ZnVO3 [R-3]; PET-OMat-S (machine-learned potential); conventional cell volume (hexagonal axes): 636.7 Å³; number of formula units Z: 12; volume per atom: 10.61 Å³
Ni2CoAlS4 [Cm]; r2SCAN; volume of the unit cell (16 atoms): 284.2 Å³
SrHfV2O8 [P-3m1]; r2SCAN0; unit cell volume (12 atoms): 184.1 Å³
face-centered cubic gold; PBEsol; volume of the unit cell (4 atoms): 67.99 Å³; volume per atom: 17.00 Å³
zinc metasilicate [R-3c]; MACE-MPA-0 (machine-learned potential); volume of the conventional unit cell (hexagonal axes, Z = 6): 336.6 Å³; volume per atom: 11.22 Å³
hcp Ta [P63/mmc]; r2SCAN; volume of the conventional unit cell (2 atoms): 37.16 Å³; volume per atom: 18.58 Å³
Na3PaU2Se6 [C2/m]; r2SCAN+rVV10; cell volume V: 621.8 Å³; number of atoms in the cell: 24; volume per atom: 25.91 Å³
Ca3WO6 [P21/c]; r2SCAN; unit cell volume (20 atoms): 256.8 Å³
Ti2Ta2Nb3B4C4 [Immm]; r2SCAN; volume of the unit cell: 318.9 Å³; number of formula units Z: 2
α-quartz silica [P3_221]; PBE; unit-cell volume: 113.1 Å³; number of formula units Z: 3
InSe [P3m1]; r2SCAN+rVV10; unit-cell volume (4 atoms): 122.4 Å³; volume per atom: 30.59 Å³
Cd2Hg3S3Se2 [Imm2]; Stillinger-Weber (force field); volume of the unit cell: 522.8 Å³; number of atoms in the cell: 20
MgGeAl2In2Te8 [Cm]; r2SCAN; unit cell volume: 869.4 Å³; number of formula units Z: 2
MgPd2Al [Fm-3m]; r2SCAN; unit-cell volume (Z = 4): 237.3 Å³
D03 Fe3Ge; RPBE; cell volume V (16 atoms): 193.8 Å³
CsSe3S3 [P-1]; r2SCAN+rVV10; conventional cell volume: 855.4 Å³; number of atoms in the cell: 28; volume per atom: 30.55 Å³